According to r²SCAN+SOC, tetragonal AgLiZr in #129 has a unit cell volume (Z = 2) of 113.2 Å³ and a volume per atom of 18.87 Å³.

At the r2SCAN level, tetragonal BaCaSrZn in #99 shows a unit cell volume (Z = 1) of 162.3 Å³.

At the r2SCAN level, orthorhombic Au$_3$Ca$_2$Pd$_3$ in #47 shows a unit cell volume of 143.5 Å³ and a number of atoms in the cell of 8.

At the r2SCAN level, CeSiO4 in I41/amd shows a unit cell volume of 305.0 Å³, a number of formula units Z of 4 and a volume per atom of 12.71 Å³.

At the LDA level, cristobalite-type BO$_4$P shows a unit cell volume of 121.7 Å³ and a number of formula units Z of 2.

According to optB88-vdW, hexagonal Cu$_4$Sn$_2$Ti$_3$ in #189 has a unit cell volume of 145.9 Å³ and a number of atoms in the cell of 9.

At the PBE level, cubic As$_3$In$_4$Sb in #215 shows a unit cell volume of 252.4 Å³ and a number of formula units Z of 1.

According to r²SCAN+U, triclinic Lu$_2$NiO$_4$ in #2 has a unit cell volume of 327.6 Å³, a number of formula units Z of 4 and a volume per atom of 11.70 Å³.

According to PBEsol, Ta in Fm-3m has a unit cell volume of 72.88 Å³, a number of atoms in the cell of 4 and a volume per atom of 18.22 Å³.

According to r2SCAN, cubic EuO in #225 has a unit cell volume (Z = 4) of 128.0 Å³ and a volume per atom of 16.00 Å³.

According to rVV10, C7H5AtO2 in P21 has a unit cell volume of 360.8 Å³, a number of formula units Z of 2 and a volume per atom of 12.03 Å³.

At the GFN1-xTB (tight binding) level, Si shows a unit cell volume of 175.9 Å³ and a number of atoms in the cell of 8.

According to r2SCAN, orthorhombic HfLaO$_5$Sc in #19 has a unit cell volume (Z = 4) of 453.4 Å³ and a volume per atom of 14.17 Å³.

At the r²SCAN+rVV10 level, HgGeMoBr6 in P-1 shows a unit cell volume (54 atoms) of 1778 Å³ and a volume per atom of 32.93 Å³.

At the r2SCAN level, monoclinic C$_2$NTi$_8$ in #12 shows a unit cell volume (22 atoms) of 306.1 Å³.

According to AM05, SrAuP in I-4m2 has a unit cell volume of 272.4 Å³, a number of atoms in the cell of 12 and a volume per atom of 22.70 Å³.

At the PW91 level, trigonal LaO$_3$Y in #156 shows a unit cell volume (5 atoms) of 75.94 Å³.

At the SevenNet-0 (machine-learned potential) level, paraelectric LiNbO3 in R-3c shows a unit cell volume (hexagonal axes, Z = 6) of 334.6 Å³ and a volume per atom of 11.15 Å³.

At the r2SCAN level, NiSbTe in P3m1 shows a unit cell volume (Z = 1) of 68.82 Å³.

At the HSEsol level, Cs16AgCu15Se16 in C2/m shows a unit cell volume (Z = 2) of 3129 Å³.

According to r2SCAN, monoclinic GaMgN$_3$Ti in #9 has a unit cell volume (24 atoms) of 289.7 Å³ and a volume per atom of 12.07 Å³.

At the PBE level, trigonal AgPd$_2$Sn$_2$ in #156 shows a unit cell volume of 102.1 Å³, a number of formula units Z of 1 and a volume per atom of 20.43 Å³.

At the HSE06 level, orthorhombic NiGe in Pnma shows a unit cell volume of 105.3 Å³, a number of atoms in the cell of 8 and a volume per atom of 13.17 Å³.

At the SevenNet-l3i5 (machine-learned potential) level, monoclinic FeLiO$_7$P$_2$ in #4 (remark: not the ground state) shows a unit cell volume (Z = 2) of 269.1 Å³.

According to PBEsol, rhombohedral Ge$_5$Si$_4$Sn in #160 has a unit cell volume (hexagonal axes) of 677.1 Å³, a number of formula units Z of 3 and a volume per atom of 22.57 Å³.

According to r²SCAN+rVV10, tetragonal AgSbTe$_2$ in #113 has a unit cell volume of 245.8 Å³ and a number of atoms in the cell of 8.

At the PET-MAD-S 1.6 (machine-learned potential) level, tetragonal AlSc$_5$Zn$_4$ in #123 shows a unit cell volume of 187.4 Å³, a number of formula units Z of 1 and a volume per atom of 18.74 Å³.

According to r2SCAN, orthorhombic CsGaSe$_3$Yb in #63 has a unit cell volume of 760.1 Å³, a number of atoms in the cell of 24 and a volume per atom of 31.67 Å³.

At the r²SCAN0 level, cubic FeTi in #221 shows a unit cell volume of 29.78 Å³ and a number of formula units Z of 1.

According to r2SCAN, trigonal BaCa$_3$O$_8$Si$_2$ in #164 has a unit cell volume of 191.5 Å³ and a number of formula units Z of 1.

At the r2SCAN level, Zn3CdHg2S6 in P1 shows a unit cell volume (12 atoms) of 269.3 Å³.

According to optB86b-vdW, tetragonal Ba$_2$Zn in #139 has a unit cell volume of 245.7 Å³, a number of atoms in the cell of 6 and a volume per atom of 40.95 Å³.